formula  space group  method  result
PrNiGe  P63/mmc  PBEsol+DMFT  γ 11.010 mJ/(mol K²)
Ba2AgAl7  P-4m2  r2SCAN  hull distance 20 meV per atom; cohesive energy per atom 3.48 eV atom⁻¹; density of states at the Fermi energy 0.35 per eV per atom; γ_bare 8.4 mJ/(mol K²); density 4.02 g/cm³
Hf2Mn3Ge4  Fmmm  r2SCAN  hull distance 107 meV per atom; cohesive energy per atom 4.56 eV atom⁻¹; density of states at the Fermi energy 0.33 per eV per atom; γ_bare 7.11 mJ/(mol K²); density 9.80 g/cm³; ΔE_f with SOC -0.348 eV atom⁻¹
Y3RhAl3Ge2  P-62m  PBEsol+DMFT  γ 6.039 mJ/(mol K²)
Co3Pt  P4/mmm  PBEsol+DMFT  γ 71.44 mJ/(mol K²)
LaZnSbS  R-3m  r2SCAN+rVV10  heat capacity at 50 K and constant volume 40.4 J/(mol K); heat capacity at 100 K and constant volume 71.2 J/(mol K); heat capacity at 200 K and constant volume 90.4 J/(mol K); heat capacity at 298 K and constant volume 95.2 J/(mol K); heat capacity at 600 K and constant volume 98.4 J/(mol K); heat capacity at 1000 K and constant volume 99.2 J/(mol K)
Pd9GaSn2  P4/mmm  r2SCAN  hull distance 26 meV per atom; cohesive energy per atom 4.33 eV atom⁻¹; density of states at the Fermi energy 0.65 per eV per atom; γ_bare 18.2 mJ/(mol K²); density 11.24 g/cm³; ΔE_f with SOC -0.473 eV atom⁻¹
AlRuO3  Pm-3m  PBEsol+DMFT  γ 15.665 mJ/(mol K²)